First-principles data

* cubic HfYbF6 (space group Fm-3m): DFT (r2SCAN) cell volume (Z = 4) 633.3 Å³, volume per atom 19.79 Å³